DFT results

SrFeRuO6 (space group P312), 600 K by r²SCAN+U → κL along a 4.4 W m⁻¹ K⁻¹, lattice thermal conductivity along the b axis 4.4 W m⁻¹ K⁻¹, LTC along the c-axis 2.1 W m⁻¹ K⁻¹